DFT results

rutile magnesium fluoride (P4_2/mnm) by revPBE → bulk elastic modulus 82 GPa; vs observed: bulk modulus = 99.6 GPa (rutile, isothermal, converted from adiabatic, ultrasonic)
NaNiZr2F11 (C2/m) by HSE06 → ion-clamped dielectric constant 2.16, refr. index 1.47, double refraction 0.013, reflectivity below the band gap 0.036, electronic polarizability 14.1 Å³ per formula unit
Ba3Y2O6 (101) surface (I4/mmm) by the study of adsorption in HSE06 (starting from r2SCAN's structures) → DFT-HSE06 adsorption energy of atomic fluorine 0.401 eV
Cr3Si(110) on top of LuNiSb(110) by r2SCAN+rVV10 with HSE06 band edges (remark: this method failed a lab check: a barrier's change between two metals on one substrate) → barrier height Φ_Bn 0.29 eV, barrier height Φ_Bp 0.05 eV
MgGa2Se2S2 (R-3m), temp. 300 K by r2SCAN+rVV10 → median group velocity of heat-carrying phonons along the direction of lowest thermal conductivity 1.7 km/s, median heat-carrier lifetime in the least thermally conductive direction 100 ps
Li2Ba2BiP (P-6m2) by HSE06 → computed energy band gap 1.16 eV
CsYZnTe3 (Cmcm) by ensemble Monte Carlo (on r2SCAN's valleys corrected by HSE06) (remark: with couplings borrowed from higher states) → relative decrease in electron velocity between the peak-velocity field and twice that field 26 %, peak drift velocity v_p of electrons 0.90 10⁷ cm/s, E-field to attain 90% of max. electron velocity 71 kV/cm, Monte Carlo electron mobility along the field 120 cm²/Vs, electric field at peak electron drift velocity 96 kV/cm, average carrier energy for electrons under a 100 kV/cm applied field 0.228 eV
Na2SrHgSb2 (Pmc2_1) by r2SCAN+rVV10 → energy above the convex hull 0.0 meV per atom, atomization energy per atom 2.47 eV/atom, crystallographic density D_x 5.52 g/cm^3, ΔH_f (incl. SOC) -0.721 eV/atom
SrAl2As2O7 (R32) by r2SCAN → energy above the convex hull 1 meV per atom, atomization energy per atom 5.41 eV/atom, crystallographic density D_x 3.63 g/cm^3
V6C5(0001)/cubic GeTe(111) stack by r2SCAN+rVV10 → shortest distance across the interface 2.00 angstrom, interfacial dipole shift 0.77 eV
Ni2PTe2 (P6_3/mmc) by r2SCAN+rVV10 → crystallographic density D_x 6.85 g/cm^3
HfPdAgSn (F-43m) by PBEsol+SOC → electronic density of states near the Fermi level (within about 0.2 eV) 0.367 states/eV per atom, mean carrier speed at the Fermi energy 6.549 10⁵ m/s